Cu2 Mn3 O8 (C2/m, no. 12) / r2SCAN meta-GGA / cohesive energy Ec 4.69 eV per atom
wurtzite BeSe / r2SCAN meta-GGA / shear modulus 56 GPa / elastic modulus (E) 136 GPa
B3 BeS, uniaxially strained by +0.8% along [111] / DFT-LDA / electron effective mass m* 0.36 m₀
B4 Co1 Sc1 W2 (Immm, no. 71) / GGA-PBE / shear modulus 139.4 GPa / elastic modulus (E) 350 GPa